DFT results

At the PBEsol+SOC level, intermetallic IrNi3Co6Al2 in P3m1 (remark: another spin order may be lower) shows a total magnetic moment of 9.68 μB/formula unit.

According to r2SCAN, Fe7Co in I4/mmm has a total spin moment per formula unit of 20.30 μB.

According to r²SCAN+rVV10, Mg3SbAs in Pnma has a net moment per formula unit of 0.00 μB.

According to r2SCAN, CaY5Al2 in I4/mmm has a magnetic moment of 1.98 μB/formula unit.